| compound | symmetry | theory | result |
|---|---|---|---|
| Ag2Pd7F18 | P21/c | r2SCAN+rVV10 | unit cell volume (54 atoms) 681.5 Å³ |
| CrSn2 | I4/mmm | HSE06 hybrid DFT | volume of the unit cell 109.4 Å³; number of formula units Z 2; volume per atom 18.24 Å³ |